Simulation summary

| crystal | symmetry | method | result |
|---|---|---|---|
| BiScO3 (bismuth scandate) | R3c, no. 161 | r²SCAN | unit cell volume (hexagonal axes, 30 atoms) 413.7 Å³ |
| Pu2Br3F | C2/m, no. 12 | r2SCAN+U | unit-cell volume (24 atoms) 692.4 Å³ |